compound	space group	method	result
ordered In$_{0.6}$Ga$_{0.4}$Sb$_{0.4}$As$_{0.6}$	Cm, no. 8	DFT-PBEsol	conventional cell volume 565.7 Å³; number of atoms in the cell 20; volume per atom 28.28 Å³
InO(NO$_3$)	P2$_1$/c, no. 14	rev-vdW-DF2	cell volume V (Z = 4) 319.0 Å³
NiSnF$_6$	C2/m, no. 12	r2SCAN+U	unit cell volume (16 atoms) 224.0 Å³
KWN2	I-42d	DFT-r2SCAN	cell volume V (16 atoms) 292.8 Å³
W3IrPt2	P4/mmm	OFR2	cell volume 90.30 Å³; number of formula units Z 1
GeCu$_2$O$_4$	C2/c, no. 15	MACE-MPA-0+D3(BJ) (machine-learned potential)	unit-cell volume 310.6 Å³; number of atoms in the cell 28; volume per atom 11.09 Å³
CdZn$_4$S$_4$Te	Cm, no. 8	PET-MAD-S 1.6 (machine-learned potential)	cell volume V 447.7 Å³; number of formula units Z 2; volume per atom 22.39 Å³
BaIn$_6$Al$_2$	P4/mmm, no. 123	DFT-HSE06	unit cell volume (9 atoms) 241.3 Å³